First-principles data

Li2TaO3 (space group C2/m)
functional: DFT (r2SCAN)
elastic constant (C11): 278 GPa
elastic constant (C12): 104 GPa
elastic constant (C13): 23.5 GPa
elastic constant (C22): 287 GPa
elastic constant (C23): 40.0 GPa
elastic constant (C33): 212 GPa

MgSc2GeN4 (space group I-42m)
functional: PET-OMat-S+D3(BJ) (machine-learned potential)
bulk modulus: 143 GPa

BiIn2IrO8 (space group Cmmm)
functional: hybrid DFT (HSE06)
sizes of the largest moments within atomic spheres (Ir): 0.89 μB
sizes of the largest moments within atomic spheres (O): 0.18 μB

LaPd4As2 (space group Cmmm)
functional: DFT (r2SCAN)
unscreened plasma energy of free electrons: 4.45 eV
least unscreened plasma energy over polarisations: 4.18 eV
lowest plasmon: 13.14 eV
plasmonic quality −ε1/ε2 at 633 nm: 0.00
sunlight absorbed by an opaque piece: 45 %
daylight through a 10 nm film: 31 %

Hf3SiC2 (space group P63/mmc)
functional: DFT (r2SCAN)
mean Bader charge (Hf): 1.84 e
mean Bader charge (Si): -1.22 e
mean Bader charge (C): -2.15 e

GdCo2Ge2 (space group I4/mmm)
functional: DFT (r2SCAN)
mean Bader basin volume (Gd): 16.8 Å³
mean Bader basin volume (Co): 13.4 Å³
mean Bader basin volume (Ge): 17.5 Å³

C6H8AgIN2 (space group P-1), mobile holes (h⁺)
functional: HSE06 + SOC
Seebeck coefficient at 300 K (doping 1e+18 per cm³): 621 μV/K
Seebeck coefficient at 300 K (doping 1e+19 per cm³): 422 μV/K
Seebeck coefficient at 300 K (doping 1e+20 per cm³): 222 μV/K
Seebeck coefficient at 300 K (doping 1e+21 per cm³): 15 μV/K

Co4Ni4Pt (space group I4/mmm)
functional: DFT (r2SCAN)
volume: 11.2 Å³/atom

Y3Mg3Cu2Ga (space group P-62m)
functional: DFT (r2SCAN)
interband ε2 (3 eV): 8.6
interband ε2 (5 eV): 6.1

Zn6O(BO3)3(OH) (space group R3c)
functional: r2SCAN shifted to the HSE06 gap
refractive index at long wavelengths: 1.65
electronic permittivity: 2.71
refractive index at 589 nm: 1.67
birefringence at long wavelengths: 0.047
birefringence at 589 nm: 0.049
Abbe number: 52

Sc3O (space group R-3c)
functional: DFT (r2SCAN)
density of states within about 0.2 eV of the Fermi level: 1.050 states/eV per atom

β-Al0.75Ga1.25O3/β-Al1.5Ga0.5O3 on β-Al1.5Ga0.5O3(001)
functional: a dielectric-dependent hybrid + SOC
remark: this method failed a lab check: barrier for holes
hole barrier from the first layer into the second: 0.189 eV

Zr6CO2 (space group P-31m)
functional: DFT (r2SCAN)
formation energy: -1.54 eV/atom

CaF2 (space group P42/mnm)
functional: DFT (r2SCAN)
elastic constant (C11): 77.5 GPa
elastic constant (C12): 68.8 GPa
elastic constant (C13): 54.2 GPa
elastic constant (C33): 143 GPa
elastic constant (C44): 25.7 GPa
elastic constant (C66): 67.7 GPa

Nb4AuC2 (space group Cmcm)
functional: DFT (r2SCAN)
states at Fermi level with spin-orbit coupling: 0.42 per eV per atom

AlBN2 (space group P3m1), +1% biaxial strain in the (0001) plane
functional: DFT (r2SCAN)
volume: 8.4 Å³/atom

Hf2ZrCu6 (space group P6/mmm), neutral vacant Cu site, Cu-rich
functional: DFT (r2SCAN)
unrelaxed formation energy: 1.61 eV
change of net moment: 0.0 μB

fcc Pd(111)/fcc Rh(111) interface
functional: r2SCAN+rVV10
work of separation: 4.34 J/m²
shortest distance across: 2.71 Å
contact potential: 0.17 eV

KMgBiBr6 (space group P312)
functional: LAK
electron effective mass: 1.02 m_e

ordered Sn0.5Ge0.5 (space group P-4m2), substitutional P impurity at the Ge site (next to 2 Ge and 2 Sn), 1 in 16
functional: r2SCAN+rVV10+SOC
remark: doubtful: it includes the strain energy of another functional's geometry
substitution energy: 0.32 eV

Sr2BiAlS5 (space group Cmc21)
functional: r2SCAN shifted to the HSE06 gap + SOC
refractive index at 589 nm (along a): 2.87
refractive index at 589 nm (along b): 2.75
refractive index at 589 nm (along c): 2.76

In0.625Al0.375As0.25P0.75/In0.6875Ga0.3125P on In0.8125Al0.1875P(001)
functional: HSE06 + SOC
electron barrier from the first layer into the second: -0.289 eV
hole barrier from the first layer into the second: -0.089 eV
theoretical first layer's gap: 1.885 eV
theoretical second layer's gap: 1.507 eV

Ti8BN7 (space group Fm-3m), no spin
functional: DFT (r2SCAN)
density: 5.27 g/cm³
cohesive energy: 6.61 eV/atom
states at Fermi level: 0.334 per eV per atom

Mg2Ga2Se3S2 (space group P-3m1), at 300 K
functional: r2SCAN+rVV10
lattice thermal conductivity (a): 12 W/(m K)
lattice thermal conductivity (b): 12 W/(m K)
lattice thermal conductivity (c): 1.2 W/(m K)